First-principles data

r2SCAN+U run on Cr2(SO4)3 (R-3), (0001) surface, ending in CrO3 over 3 O finished: local magnetic moment of the topmost Cr atoms = 2.43 μB